Computed values

Crystal; Space group; Theory; Result; expt.
C20H22CuO4; P-1; HSE06 hybrid DFT; largest unsigned sphere-projected magnetic moment among copper sites 0.75 Bohr magnetons; -
FeMoO4F; C2/c; HSE06 hybrid DFT; largest unsigned sphere-projected magnetic moment among iron sites 4.07 Bohr magnetons; -
SrTi11O20; P-1; HSE06 hybrid DFT; largest unsigned sphere-projected magnetic moment among titanium sites 0.64 Bohr magnetons; -
Fe2ScO2(BO3); Pbam; HSE06 hybrid DFT; "largest unsigned sphere-projected magnetic moment among iron sites 3.51 Bohr magnetons; largest unsigned sphere-projected magnetic moment among oxygen sites 0.12 Bohr magnetons"; -
bandylite (Cu[B(OH)4]Cl); -; HSE06 hybrid DFT; largest unsigned sphere-projected magnetic moment among copper sites 0.80 Bohr magnetons; -
Cs2RhBr2Cl4; I4/mmm; HSE06 hybrid DFT; largest unsigned sphere-projected magnetic moment among rhodium sites 0.66 Bohr magnetons; -
Cr5O2(PO4)2; P-1; HSE06 hybrid DFT; largest unsigned sphere-projected magnetic moment among chromium sites 3.07 Bohr magnetons; -
Pt2NiGe; P4/mmm; HSE06 hybrid DFT; largest unsigned sphere-projected magnetic moment among nickel sites 0.94 Bohr magnetons; -
Ba3Cr2O8; C2; HSE06 hybrid DFT; largest unsigned sphere-projected magnetic moment among chromium sites 0.77 Bohr magnetons; -
RbBiCuCl6; C2; HSE06 hybrid DFT; largest unsigned sphere-projected magnetic moment among copper sites 0.68 Bohr magnetons; -
Bi2NiCoO6; P21/c; HSE06 hybrid DFT; "largest unsigned sphere-projected magnetic moment among nickel sites 1.65 Bohr magnetons; largest unsigned sphere-projected magnetic moment among oxygen sites 0.11 Bohr magnetons"; -
type-d potassium copper trifluoride; -; HSE06 hybrid DFT; largest unsigned sphere-projected magnetic moment among copper sites 0.81 Bohr magnetons; ordered moment = 0.48 μB (polytype d, for Cu)